ordered In0.2Al0.8P (R3m)
functional: PET-OMAD-S (machine-learned potential)
volume of the conventional unit cell (hexagonal axes, 30 atoms): 641.5 Å³
volume per atom: 21.38 Å³

orthorhombic GeS (Pnma)
functional: DFT-LDA
volume of the unit cell (8 atoms): 152.9 Å³

eta-Ti3N2
functional: mBEEF
conventional cell volume (hexagonal axes): 165.8 Å³
number of atoms in the cell: 15
volume per atom: 11.05 Å³

LaTi2Ir2 (Fmmm)
functional: GGA-PBEsol
unit-cell volume: 390.4 Å³
number of atoms in the cell: 20

MoNi2Al (P4/mmm)
functional: BEEF-vdW
unit cell volume (4 atoms): 50.79 Å³

GaAlO3 (R-3)
functional: SevenNet-l3i5 (machine-learned potential)
volume of the conventional unit cell (hexagonal axes): 281.7 Å³
number of formula units Z: 6

C16H8F4N2 (C2/c)
functional: r²SCAN+rVV10
unit cell volume: 1140 Å³
number of atoms in the cell: 120

La4TeSe3S2 (Pm)
functional: DFT-LDA
cell volume (10 atoms): 311.2 Å³

Eu4OCl6 (P63mc)
functional: r²SCAN+rVV10
volume of the unit cell (Z = 2): 533.9 Å³

Ni5AgAu2In16 (I222)
functional: SevenNet-l3i5 (machine-learned potential)
unit cell volume: 978.1 Å³
number of atoms in the cell: 48

Cu2ZnGeTe4 (Ama2)
functional: SevenNet-l3i5 (machine-learned potential)
unit cell volume (32 atoms): 906.5 Å³
volume per atom: 28.33 Å³

MnAl2HfO6 (R3)
functional: GGA-PBEsol
remark: not the ground state
unit-cell volume (hexagonal axes): 296.1 Å³
number of formula units Z: 3
volume per atom: 9.871 Å³